DFT results

## τ-Ni21Ta2B6
r²SCAN results
vibrational entropy S_vib at T = 50 K: 35 J/(mol K)
vibrational entropy S_vib at T = 100 K: 165 J/(mol K)
vibrational entropy S_vib at T = 200 K: 455 J/(mol K)
vibrational entropy S_vib at T = 298 K: 684 J/(mol K)
vibrational entropy S_vib at T = 600 K: 1146 J/(mol K)
vibrational entropy S_vib at T = 1000 K: 1505 J/(mol K)

## MgPtSi in Pnma
r²SCAN results
vibrational entropy S_vib at T = 50 K: 11.1 J/(mol K)
vibrational entropy S_vib at T = 100 K: 31.5 J/(mol K)
vibrational entropy S_vib at T = 200 K: 67.2 J/(mol K)
vibrational entropy S_vib at T = 298 K: 93.0 J/(mol K)
vibrational entropy S_vib at T = 600 K: 142.5 J/(mol K)
vibrational entropy S_vib at T = 1000 K: 180.3 J/(mol K)

## silver gallium oxide (AgGaO2) in I-42d, no. 122
r²SCAN results
vibrational entropy S_vib at T = 50 K: 19.6 J/(mol K)
vibrational entropy S_vib at T = 100 K: 44.0 J/(mol K)
vibrational entropy S_vib at T = 200 K: 83.2 J/(mol K)
vibrational entropy S_vib at T = 298 K: 112.8 J/(mol K)
vibrational entropy S_vib at T = 600 K: 174.4 J/(mol K)
vibrational entropy S_vib at T = 1000 K: 223.6 J/(mol K)

## Mg2SnF6 in P-31m
r²SCAN results
vibrational entropy S_vib at T = 50 K: 21.6 J/(mol K)
vibrational entropy S_vib at T = 100 K: 67.5 J/(mol K)
vibrational entropy S_vib at T = 200 K: 157.5 J/(mol K)
vibrational entropy S_vib at T = 298 K: 228.6 J/(mol K)
vibrational entropy S_vib at T = 600 K: 372.6 J/(mol K)
vibrational entropy S_vib at T = 1000 K: 484.2 J/(mol K)

## strontium chromium oxide (Sr2Cr3O8) in P-1, no. 2
r2SCAN+U results
vibrational entropy S_vib at T = 50 K: 13 J/(mol K)
vibrational entropy S_vib at T = 100 K: 53 J/(mol K)
vibrational entropy S_vib at T = 200 K: 148 J/(mol K)
vibrational entropy S_vib at T = 298 K: 235 J/(mol K)
vibrational entropy S_vib at T = 600 K: 429 J/(mol K)
vibrational entropy S_vib at T = 1000 K: 588 J/(mol K)

## magnesium oxide (MgO) in Ibam, no. 72
r²SCAN results
vibrational entropy S_vib at T = 50 K: 0.6 J/(mol K)
vibrational entropy S_vib at T = 100 K: 3.6 J/(mol K)
vibrational entropy S_vib at T = 200 K: 15.2 J/(mol K)
vibrational entropy S_vib at T = 298 K: 27.8 J/(mol K)
vibrational entropy S_vib at T = 600 K: 57.0 J/(mol K)
vibrational entropy S_vib at T = 1000 K: 81.0 J/(mol K)
experimental value: MgO (cubic, Fm-3m): standard entropy 27 J/(mol K)

## silver ruthenium oxide (AgRuO4) in I41/a, no. 88
r²SCAN results
vibrational entropy S_vib at T = 50 K: 22.2 J/(mol K)
vibrational entropy S_vib at T = 100 K: 58.8 J/(mol K)
vibrational entropy S_vib at T = 200 K: 118.8 J/(mol K)
vibrational entropy S_vib at T = 298 K: 162.6 J/(mol K)
vibrational entropy S_vib at T = 600 K: 253.8 J/(mol K)
vibrational entropy S_vib at T = 1000 K: 326.4 J/(mol K)

## corundum-type Ta2Mg4O9 in P-3c1, no. 165
r²SCAN results
vibrational entropy S_vib at T = 50 K: 10 J/(mol K)
vibrational entropy S_vib at T = 100 K: 46 J/(mol K)
vibrational entropy S_vib at T = 200 K: 148 J/(mol K)
vibrational entropy S_vib at T = 298 K: 246 J/(mol K)
vibrational entropy S_vib at T = 600 K: 465 J/(mol K)
vibrational entropy S_vib at T = 1000 K: 646 J/(mol K)

## MoIn2SbO8 in Cmmm, no. 65
r2SCAN+U results
vibrational entropy S_vib at T = 50 K: 12 J/(mol K)
vibrational entropy S_vib at T = 100 K: 50 J/(mol K)
vibrational entropy S_vib at T = 200 K: 140 J/(mol K)
vibrational entropy S_vib at T = 298 K: 221 J/(mol K)
vibrational entropy S_vib at T = 600 K: 398 J/(mol K)
vibrational entropy S_vib at T = 1000 K: 544 J/(mol K)

## indium aluminum phosphide (InAl3P4) in P-43m, no. 215
r²SCAN results
vibrational entropy S_vib at T = 50 K: 13.6 J/(mol K)
vibrational entropy S_vib at T = 100 K: 48.0 J/(mol K)
vibrational entropy S_vib at T = 200 K: 122.4 J/(mol K)
vibrational entropy S_vib at T = 298 K: 184.8 J/(mol K)
vibrational entropy S_vib at T = 600 K: 311.2 J/(mol K)
vibrational entropy S_vib at T = 1000 K: 410.4 J/(mol K)

## LiCu2BP2O10H2 in C2/c, no. 15
r²SCAN results
vibrational entropy S_vib at T = 50 K: 14 J/(mol K)
vibrational entropy S_vib at T = 100 K: 59 J/(mol K)
vibrational entropy S_vib at T = 200 K: 164 J/(mol K)
vibrational entropy S_vib at T = 298 K: 257 J/(mol K)
vibrational entropy S_vib at T = 600 K: 482 J/(mol K)
vibrational entropy S_vib at T = 1000 K: 682 J/(mol K)

## lanthanum bismuth oxide (La3Bi5O12) in I-43m, no. 217
r²SCAN results
vibrational entropy S_vib at T = 50 K: 66 J/(mol K)
vibrational entropy S_vib at T = 100 K: 186 J/(mol K)
vibrational entropy S_vib at T = 200 K: 392 J/(mol K)
vibrational entropy S_vib at T = 298 K: 548 J/(mol K)
vibrational entropy S_vib at T = 600 K: 866 J/(mol K)
vibrational entropy S_vib at T = 1000 K: 1112 J/(mol K)